Formula	Space group	Method	Variation of reflectance R with polarisation at 555 nm [points]
Y3N2S	P-3m1, No. 164	DFT (r2SCAN)	16